Compound	Space group	System	Functional	Result	experiment
La2(SO4)3	R-3c	-	HSE	calculated lowest direct bandgap 7.46 eV; calculated band gap including spin-orbit coupling 7.39 eV	-
Tl3VS4	I-43m	on the r2SCAN+rVV10 structure	G0W0 from r²SCAN	calculated lowest direct bandgap 2.90 eV	band gap = 1.76 eV (cubic, photoconductivity)
BaZnOTe	P63mc	-	HSE	calculated lowest direct bandgap 3.05 eV; calculated band gap including spin-orbit coupling 2.77 eV; calculated direct gap E_g,dir with spin-orbit coupling included 2.77 eV	-
BaZrF6	R-3	-	r²SCAN	calculated lowest direct bandgap 7.57 eV	-
La3MnInS7	P63	-	r²SCAN	calculated lowest direct bandgap 2.13 eV	-
RbPdInCl6	P312	-	HSE	calculated lowest direct bandgap 2.79 eV	-
Li2USnCl8	P-1	-	HSE	calculated lowest direct bandgap 2.77 eV	-
Ca2MoO4	Pbca	-	r²SCAN+U	calculated lowest direct bandgap 1.60 eV	-
Li15Mg3N7	P3m1	-	HSE	calculated lowest direct bandgap 2.69 eV	-
NaYO2	R-3m	-	HSE	calculated lowest direct bandgap 6.03 eV; calculated band gap including spin-orbit coupling 6.00 eV	-
RbNa2PO4	I-42m	-	HSE	calculated lowest direct bandgap 6.10 eV; calculated band gap including spin-orbit coupling 6.02 eV	-
LiCaVO4	Cmcm	-	HSE	calculated lowest direct bandgap 5.31 eV; calculated band gap including spin-orbit coupling 5.24 eV	-
Sr5V3O12Br	P63/m	-	HSE	calculated lowest direct bandgap 5.28 eV; calculated band gap including spin-orbit coupling 5.23 eV	-
K3Nb3O6(BO3)2	P-62m	-	HSE	calculated lowest direct bandgap 3.56 eV; calculated band gap including spin-orbit coupling 3.46 eV	-
SrSi(BO3)2	Ibam	-	HSE	calculated lowest direct bandgap 6.59 eV	-
Ba2CrTaO6	Fm-3m	-	HSE	calculated lowest direct bandgap 4.19 eV; calculated band gap including spin-orbit coupling 3.99 eV	-